Calculated properties

## zinc-blende CdSe (space group F-43m)
LDA results
conventional cell volume: 218.7 Å³
number of formula units Z: 4